Computed values

With r2SCAN, we obtain for La2Au3Zn (space group Fmmm) a number of 5d electrons per lanthanum atom in filled states of 2.3, an occupied La 5d band center relative to the Fermi level of -2.56 eV, a number of 4f electrons per lanthanum atom in filled states of 0.2, an occupied La 4f band center relative to the Fermi level of -2.06 eV, a number of 5d electrons per gold atom in filled states of 9.6 and an occupied Au 5d band center relative to the Fermi level of -4.83 eV.
Calculations on LaMgIr4 (space group F-43m) with r2SCAN yield a number of 5d electrons per lanthanum atom in filled states of 2.5, an occupied La 5d band center relative to the Fermi level of -3.06 eV, a number of 4f electrons per lanthanum atom in filled states of 0.2, an occupied La 4f band center relative to the Fermi level of -1.95 eV, a number of 5d electrons per iridium atom in filled states of 8.0 and an occupied Ir 5d band center relative to the Fermi level of -2.80 eV.
Calculations on Nb2PdTe5 (space group C2/m) with r²SCAN+rVV10 yield a number of 5p electrons per tellurium atom in filled states of 4.1 and an occupied Te 5p band center relative to the Fermi level of -3.13 eV.
With r2SCAN, we obtain for β-HfNi3 a number of 5d electrons per hafnium atom in filled states of 3.2, an occupied Hf 5d band center relative to the Fermi level of -3.36 eV, a number of 3d electrons per nickel atom in filled states of 8.8 and an occupied Ni 3d band center relative to the Fermi level of -2.29 eV.
With r²SCAN+rVV10, we obtain for SrScAs (space group I4/mmm) a number of 3d electrons per scandium atom in filled states of 1.9, an occupied Sc 3d band center relative to the Fermi level of -1.67 eV, a number of 4s electrons per arsenic atom in filled states of 1.7, an occupied As 4s band center relative to the Fermi level of -11.32 eV, a number of 4p electrons per arsenic atom in filled states of 4.5 and an occupied As 4p band center relative to the Fermi level of -3.31 eV.
Calculations on Cs2Tl3OsO6 (space group C2/m) with r2SCAN yield a number of 5d electrons per osmium atom in filled states of 4.9, an occupied Os 5d band center relative to the Fermi level of -5.83 eV, a number of 2p electrons per oxygen atom in filled states of 4.9 and an occupied O 2p band center relative to the Fermi level of -3.62 eV.
Calculations on FeTiNbO6 (space group P4_2nm) with r²SCAN+U yield a number of 2p electrons per oxygen atom in filled states of 5.0 and an occupied O 2p band centre relative to the VBM of -2.73 eV.
With r2SCAN, we obtain for CaSn2S3 (space group P21/m) a number of 5s electrons per tin atom in filled states of 1.8, an occupied Sn 5s band centre relative to the VBM of -5.74 eV, a number of 5p electrons per tin atom in filled states of 1.7, a number of 3p electrons per sulfur atom in filled states of 4.9 and an occupied S 3p band centre relative to the VBM of -3.16 eV.
With r2SCAN, we obtain for Pd2Cu2Ag7 (space group C2/m) a number of 4d electrons per palladium atom in filled states of 9.5, an occupied Pd 4d band center relative to the Fermi level of -2.45 eV, a number of 3d electrons per copper atom in filled states of 9.8, an occupied Cu 3d band center relative to the Fermi level of -2.36 eV, a number of 4d electrons per silver atom in filled states of 9.9 and an occupied Ag 4d band center relative to the Fermi level of -4.62 eV.
Calculations on NbBi (space group Pmma) with r²SCAN+rVV10 yield a number of 4d electrons per niobium atom in filled states of 4.3, an occupied Nb 4d band center relative to the Fermi level of -2.09 eV, a number of 6s electrons per bismuth atom in filled states of 1.8, an occupied Bi 6s band center relative to the Fermi level of -10.90 eV, a number of 6p electrons per bismuth atom in filled states of 3.2 and an occupied Bi 6p band center relative to the Fermi level of -2.83 eV.
With r2SCAN, we obtain for Ca2In5Sn (space group Pbam) a number of 5p electrons per tin atom in filled states of 2.9 and an occupied Sn 5p band center relative to the Fermi level of -2.47 eV.
With r2SCAN, we obtain for LiBa3SbO6 (space group R-3c) a number of 5p electrons per barium atom in filled states of 5.9, an occupied Ba 5p band centre relative to the VBM of -10.58 eV, a number of 5s electrons per antimony atom in filled states of 0.7, an occupied Sb 5s band centre relative to the VBM of -6.75 eV, a number of 5p electrons per antimony atom in filled states of 1.1 and an occupied Sb 5p band centre relative to the VBM of -3.53 eV.
Calculations on Ba2AlNpTe5 (space group Cmc21) with r²SCAN+rVV10 yield a number of 5s electrons per tellurium atom in filled states of 1.7, an occupied Te 5s band centre relative to the VBM of -10.56 eV, a number of 5p electrons per tellurium atom in filled states of 4.8 and an occupied Te 5p band centre relative to the VBM of -2.08 eV.
Calculations on MgRhCuZn (space group F-43m) with r2SCAN yield a number of 4d electrons per rhodium atom in filled states of 8.9, an occupied Rh 4d band center relative to the Fermi level of -2.37 eV, a number of 3d electrons per copper atom in filled states of 9.8, an occupied Cu 3d band center relative to the Fermi level of -3.30 eV, a number of 3d electrons per zinc atom in filled states of 10 and an occupied Zn 3d band center relative to the Fermi level of -7.33 eV.
Calculations on Ba4CuSb3O12 (space group Im-3m) with r2SCAN yield a number of 5p electrons per barium atom in filled states of 5.9, an occupied Ba 5p band center relative to the Fermi level of -12.34 eV, a number of 3d electrons per copper atom in filled states of 9.6, an occupied Cu 3d band center relative to the Fermi level of -0.82 eV, a number of 5s electrons per antimony atom in filled states of 0.7 and an occupied Sb 5s band center relative to the Fermi level of -9.57 eV.
Calculations on Sc3InAl (space group Cmcm) with r2SCAN yield a number of 3p electrons per aluminum atom in filled states of 2.4 and an occupied Al 3p band center relative to the Fermi level of -2.46 eV.
Calculations on V2TeSe3 (space group Pm) with r²SCAN+rVV10 yield a number of 4p electrons per selenium atom in filled states of 4.4 and an occupied Se 4p band center relative to the Fermi level of -3.22 eV.
Calculations on CsNaMgTe2 (space group C2/m) with r²SCAN+rVV10 yield a number of 5p electrons per cesium atom in filled states of 6.0, an occupied Cs 5p band centre relative to the VBM of -8.28 eV, a number of 5s electrons per tellurium atom in filled states of 1.8, an occupied Te 5s band centre relative to the VBM of -9.68 eV, a number of 5p electrons per tellurium atom in filled states of 5.3 and an occupied Te 5p band centre relative to the VBM of -1.07 eV.
With r2SCAN, we obtain for La12Ni5Al (space group Immm) a number of 5d electrons per lanthanum atom in filled states of 2.3, an occupied La 5d band center relative to the Fermi level of -1.51 eV, a number of 4f electrons per lanthanum atom in filled states of 0.2, an occupied La 4f band center relative to the Fermi level of -1.37 eV, a number of 3d electrons per nickel atom in filled states of 8.8 and an occupied Ni 3d band center relative to the Fermi level of -2.16 eV.
Calculations on PtIn3 (space group Cmcm) with r2SCAN yield a number of 5d electrons per platinum atom in filled states of 9.0, an occupied Pt 5d band center relative to the Fermi level of -3.68 eV, a number of 5s electrons per indium atom in filled states of 1.1, an occupied In 5s band center relative to the Fermi level of -5.54 eV, a number of 5p electrons per indium atom in filled states of 1.9 and an occupied In 5p band center relative to the Fermi level of -3.87 eV.
Calculations on Ca3Pd2Zn2As4 (space group P-3m1) with r2SCAN yield a number of 4p electrons per arsenic atom in filled states of 4.5 and an occupied As 4p band center relative to the Fermi level of -2.59 eV.
Calculations on LaCeCu2O2Se2 (space group P4mm) with r2SCAN yield a number of 4p electrons per selenium atom in filled states of 4.8 and an occupied Se 4p band centre relative to the VBM of -4.59 eV.
Calculations on TiGeSb (space group P4/nmm) with r2SCAN yield a number of 3d electrons per titanium atom in filled states of 3.0, an occupied Ti 3d band center relative to the Fermi level of -1.56 eV, a number of 4s electrons per germanium atom in filled states of 1.4, an occupied Ge 4s band center relative to the Fermi level of -8.58 eV, a number of 4p electrons per germanium atom in filled states of 2.8 and an occupied Ge 4p band center relative to the Fermi level of -3.51 eV.
Calculations on Sc2Nb3Ge3 (space group Amm2) with r2SCAN yield a number of 4p electrons per germanium atom in filled states of 3.0 and an occupied Ge 4p band center relative to the Fermi level of -3.13 eV.